Simulation summary

| formula | space group | functional | result |
|---|---|---|---|
| BaAu3Cd2 | Pnma | r²SCAN, with independent particles | 193 nm k value of the film 1.27; film n at 193 nm 0.99 |
| Li3Ti2V3O10 | P-1 | r²SCAN+U with the gap of HSE06, with independent particles | 193 nm k value of the film 0.91; film n at 193 nm 2.48 |
| NaNd3Te4 | P6_3/mmc | r²SCAN+rVV10, with independent particles | 193 nm k value of the film 1.93; film n at 193 nm 1.71 |
| SrHoNiH5 | P2_1/m | r²SCAN with the gap of HSE06, with independent particles | 193 nm k value of the film 1.23; film n at 193 nm 2.21 |
| BaLaO2 | R-3m | r²SCAN, with independent particles | 193 nm k value of the film 0.74; film n at 193 nm 2.38; thickness for OD 3 at 193 nm 140 nm |
| Fe6CoSi | P4/mmm | r²SCAN, with independent particles | 193 nm k value of the film 1.64; film n at 193 nm 1.55 |